{"compound": "Sr2TiMnO6", "space_group": "P4/mmm", "method": "WC", "remark": "not the ground state", "magnetic moment per formula unit [μB]": 3.00}
{"compound": "Ta₂O₃Cl₃", "space_group": "Amm2, no. 38", "method": "DFT-HSE06", "magnetic moment per formula unit [μB]": 0.00}
{"compound": "BiSb₂Se₃", "space_group": "P3̄m1, no. 164", "method": "r²SCAN+rVV10", "magnetic moment per formula unit [μB]": 0.00}
{"compound": "La₂MgCo", "space_group": "Pnma, no. 62", "method": "DFT-r2SCAN", "magnetic moment per formula unit [μB]": 0.21}
{"compound": "NiAs-type NbS", "space_group": "P6₃/mmc, no. 194", "method": "DFT-r2SCAN", "magnetic moment per formula unit [μB]": 0.00}
{"compound": "Ca2NiPd4Ge3", "space_group": "P-4m2", "method": "DFT-r2SCAN", "magnetic moment per formula unit [μB]": 0.00}
{"compound": "C₁₄H₂₆NiO₆", "space_group": "P1̄, no. 2", "method": "vdW-DF2", "magnetic moment per formula unit [μB]": 2.00}
{"compound": "Fe2B", "space_group": "I4/mcm", "method": "revPBE", "magnetic moment per formula unit [μB]": 3.27}
{"compound": "MgWCo₄Ga₂", "space_group": "P4/mmm, no. 123", "method": "MS0", "remark": "another spin order may be lower", "magnetic moment per formula unit [μB]": 3.30}
{"compound": "La4HfIr3O14", "space_group": "R-3m", "method": "DFT-r2SCAN", "magnetic moment per formula unit [μB]": 0.00}
{"compound": "ZnGeWO₆", "space_group": "P312, no. 149", "method": "DFT-r2SCAN", "magnetic moment per formula unit [μB]": 0.00}
{"compound": "LaBiW₂O₉", "space_group": "C2/c, no. 15", "method": "DFT-r2SCAN", "magnetic moment per formula unit [μB]": 0.00}
{"compound": "K₂PdF₄", "space_group": "C2/m, no. 12", "method": "r²SCAN+rVV10", "magnetic moment per formula unit [μB]": 0.00}
{"compound": "Cu₆TiSi₂S₉", "space_group": "Imm2, no. 44", "method": "r²SCANh", "magnetic moment per formula unit [μB]": 0.00}
{"compound": "SrInMnO₄", "space_group": "Pnma, no. 62", "method": "PBE+U", "magnetic moment per formula unit [μB]": 0.00}
{"compound": "CoPtPdNi₅", "space_group": "P4/mmm, no. 123", "method": "MS0", "remark": "another spin order may be lower", "magnetic moment per formula unit [μB]": 6.49}